Calculations on RbKCd2Cl4Br2 [I4/mmm] with DFT (r2SCAN) (remark: doubtful: the cell and its end members may not have kept one structure) yield an energy of mixing from KCdCl2Br and RbCdCl2Br in the P4/mmm structure of 0.139 meV/atom.